First-principles data

Calculations on GaIn3N2As2 (Pmm2, No. 25) with PET-MAD-S 1.6 (machine-learned potential) yield a θD^el of 300.7 K.
With PBEsol, we obtain for Al2InSc2N5 (R-3m, No. 166) a θD^el of 802.1 K.
With PBEsol, we obtain for ZnBaPH (P3m1, No. 156) a θD^el of 346.8 K.
Calculations on AgK4Cl5 (R-3m, No. 166) with PBEsol yield a θD^el of 170.3 K.
Calculations on SiSn (P63mc, No. 186) with HSE06 yield a θD^el of 343.1 K.
Calculations on scheelite-type YAsO4 (I41/a) with LDA yield a θD^el of 563.5 K.
Calculations on La2NiSb (Pnma) with PBEsol yield a θD^el of 217.6 K.
Calculations on AgCoTe4 (P2/m, No. 10) with BEEF-vdW yield a θD^el of 169.0 K.